1. KThO(AsO4) in C2/c, #15: r2SCAN + spin-orbit coupling energy separation of the spin-split valence bands 0.00 meV, linear spin-splitting coefficient for holes 0.00 eV Å, energy separation of the spin-split conduction bands 0.00 meV, k-linear conduction-band spin-splitting coefficient 0.00 eV Å
2. NaSn2Cl5 in Pnnm, #58: r2SCAN + spin-orbit coupling energy separation of the spin-split valence bands 0.00 meV, linear spin-splitting coefficient for holes 0.00 eV Å, energy separation of the spin-split conduction bands 0.00 meV, k-linear conduction-band spin-splitting coefficient 0.00 eV Å
3. C20H18O8 in P-1: r2SCAN + spin-orbit coupling energy separation of the spin-split valence bands 0.00 meV, linear spin-splitting coefficient for holes 0.00 eV Å, energy separation of the spin-split conduction bands 0.00 meV, k-linear conduction-band spin-splitting coefficient 0.00 eV Å
4. RbLaBe2F8 in R-3, #148: r2SCAN + spin-orbit coupling energy separation of the spin-split valence bands 0.00 meV, linear spin-splitting coefficient for holes 0.00 eV Å, energy separation of the spin-split conduction bands 0.00 meV, k-linear conduction-band spin-splitting coefficient 0.00 eV Å
5. phosgenite-type Pb2(CO3)Br2: r2SCAN + spin-orbit coupling energy separation of the spin-split valence bands 0.00 meV, linear spin-splitting coefficient for holes 0.00 eV Å, energy separation of the spin-split conduction bands 0.00 meV, k-linear conduction-band spin-splitting coefficient 0.00 eV Å
6. FrSrAs in P4/nmm, #129: r2SCAN + spin-orbit coupling energy separation of the spin-split valence bands 0.00 meV, linear spin-splitting coefficient for holes 0.00 eV Å, energy separation of the spin-split conduction bands 0.00 meV, k-linear conduction-band spin-splitting coefficient 0.00 eV Å
7. Ba3CrN4 in Pbca: r2SCAN + spin-orbit coupling energy separation of the spin-split valence bands 0.00 meV, linear spin-splitting coefficient for holes 0.00 eV Å, energy separation of the spin-split conduction bands 0.00 meV, k-linear conduction-band spin-splitting coefficient 0.00 eV Å
8. TlRh(SO4)2 in C2/m, #12: r2SCAN + spin-orbit coupling energy separation of the spin-split valence bands 0.00 meV, linear spin-splitting coefficient for holes 0.00 eV Å, energy separation of the spin-split conduction bands 0.00 meV, k-linear conduction-band spin-splitting coefficient 0.00 eV Å
9. NiP2O7 in P-1: r2SCAN + spin-orbit coupling energy separation of the spin-split valence bands 0.00 meV, linear spin-splitting coefficient for holes 0.00 eV Å, energy separation of the spin-split conduction bands 0.00 meV, k-linear conduction-band spin-splitting coefficient 0.00 eV Å
10. BaCaLaBiO6 in P-1, #2: r2SCAN + spin-orbit coupling energy separation of the spin-split valence bands 0.00 meV, linear spin-splitting coefficient for holes 0.00 eV Å, energy separation of the spin-split conduction bands 0.00 meV, k-linear conduction-band spin-splitting coefficient 0.00 eV Å
11. CuPtGaO4 in Imma, #74: r2SCAN + spin-orbit coupling energy separation of the spin-split valence bands 0.00 meV, linear spin-splitting coefficient for holes 0.00 eV Å, energy separation of the spin-split conduction bands 0.00 meV, k-linear conduction-band spin-splitting coefficient 0.00 eV Å
12. SrSc2O4 in C2/c, #15: r2SCAN + spin-orbit coupling energy separation of the spin-split valence bands 0.00 meV, linear spin-splitting coefficient for holes 0.00 eV Å, energy separation of the spin-split conduction bands 0.00 meV, k-linear conduction-band spin-splitting coefficient 0.00 eV Å
13. C4H7N2O3PZn in P2_12_12_1, #19: r2SCAN + spin-orbit coupling energy separation of the spin-split valence bands 0.00 meV, energy separation of the spin-split conduction bands 0.00 meV
14. RbMgScCl6 in P-31c, #163: r2SCAN + spin-orbit coupling energy separation of the spin-split valence bands 0.00 meV, linear spin-splitting coefficient for holes 0.00 eV Å, energy separation of the spin-split conduction bands 0.00 meV, k-linear conduction-band spin-splitting coefficient 0.00 eV Å
15. Fr3GaF6 in Fm-3m, #225: r2SCAN + spin-orbit coupling energy separation of the spin-split valence bands 0.00 meV, linear spin-splitting coefficient for holes 0.00 eV Å, energy separation of the spin-split conduction bands 0.00 meV, k-linear conduction-band spin-splitting coefficient 0.00 eV Å
16. C5H4ClNO3S in P2_1/c, #14: r2SCAN + spin-orbit coupling energy separation of the spin-split valence bands 0.00 meV, linear spin-splitting coefficient for holes 0.00 eV Å, energy separation of the spin-split conduction bands 0.00 meV, k-linear conduction-band spin-splitting coefficient 0.00 eV Å
17. RbTlGeI4 in I4mm, #107: r2SCAN + spin-orbit coupling energy separation of the spin-split valence bands 0.00 meV, energy separation of the spin-split conduction bands 0.00 meV, k-linear conduction-band spin-splitting coefficient 0.19 eV Å
18. KLaGeS4 in P21: r2SCAN + spin-orbit coupling energy separation of the spin-split valence bands 0.00 meV, energy separation of the spin-split conduction bands 0.00 meV
19. C3H8N2O in P2_1/c, #14: r2SCAN + spin-orbit coupling energy separation of the spin-split valence bands 0.00 meV, linear spin-splitting coefficient for holes 0.00 eV Å, energy separation of the spin-split conduction bands 0.00 meV, k-linear conduction-band spin-splitting coefficient 0.00 eV Å
20. Cd2Ru(CN)6 in P-31m, #162: r2SCAN + spin-orbit coupling energy separation of the spin-split valence bands 0.00 meV, linear spin-splitting coefficient for holes 0.00 eV Å, energy separation of the spin-split conduction bands 0.00 meV, k-linear conduction-band spin-splitting coefficient 0.00 eV Å